Simulation summary

optB88-vdW predicts that Mo3Ti5C2N2 [C2, No. 5] ([100], [010] shear strain component = +4.5%) has a density of states within about 0.4 eV of the Fermi level of 0.623 states/eV per atom.
HSE12s predicts that W substituting for Tc in TcBr3 [Pmmn] (12.5% W) has a density of states within about 0.4 eV of the Fermi level of 0.405 states/eV per atom.
r2SCAN+rVV10 predicts that Rh4V4As3P [Pm, No. 6] has a density of states within about 0.4 eV of the Fermi level of 0.554 states/eV per atom, a spin polarisation near the Fermi level of 30.45 % and a largest spin moment on one atom of 1.265 μB.
PBEsol gives Z phase (CrNbN) a density of states within about 0.4 eV of the Fermi level of 0.394 states/eV per atom.
LDA gives Ta2Ti2GeSi [P4mm, No. 99] a density of states within about 0.4 eV of the Fermi level of 0.624 states/eV per atom.
HSEsol predicts that an In substitutional on Fe in AlFeCo2 [Fm-3m, No. 225] (on 1 of 8 sublattice sites) has a density of states within about 0.4 eV of the Fermi level of 0.355 states/eV per atom, a spin polarisation near the Fermi level of -20.78 %, a net spin moment of the cell of 39.3 μB and a largest spin moment on one atom of 3.199 μB.
LDA predicts that RhZnF6 [P-3, No. 147] has a density of states within about 0.4 eV of the Fermi level of 0.732 states/eV per atom, a spin polarisation near the Fermi level of -32.19 % and a largest spin moment on one atom of 0.509 μB.
HSE06 gives Cu4Pt5 [P1, No. 1] a density of states within about 0.4 eV of the Fermi level of 0.530 states/eV per atom.